DFT results

Within r²SCAN, LiMgNbO4 (P4322) is found to have a V/N of 11.2 Å^3/atom.
NaHg3F8 (Pm-3m) was studied in r²SCAN, where its calculated E_CBM − E_VBM in the gapped spin channel equals 2.59 eV.
AgF₅Ni (C2/c, #15) was studied in HSE06, where its calculated minimum direct band gap equals 1.48 eV.
Within r2SCAN+rVV10, La₂Te₄V (P2₁/m, #11) (remark: the magnetic order is undecided) is found to have a total magnetic moment per atom of 0.00 μB/atom.
C5H6AgNO3 (P21/c) was studied in r2SCAN+rVV10, where its energy above hull (E_hull) equals 188 meV atom⁻¹, its cohesion energy equals 4.76 eV per atom and its density ρ equals 2.69 g cm⁻³.
Within r²SCAN, AuInSrZn₂ (Imm2, #44) is found to have a bandwidth of hyperbolic dispersion of 0.00 eV and an interband ε2 averaged over 800–2500 nm of 29.
Ag₂CuGeSe₄ (I4̄, #82) was studied in r²SCAN, where its color coordinate L* equals 54, its a* equals 2, its b* (CIELAB color) equals 3 and its chroma (C*ab) equals 3.
Ni₅Sn (Cmmm, #65) was studied in LDA (remark: doubtful: it includes the strain energy of another functional's geometry), where its E_form equals -0.12 eV per atom.